* BaLaInO4 in #29: r²SCAN with the gap of HSE06, with independent particles largest principal refractive index at 450 nm 2.08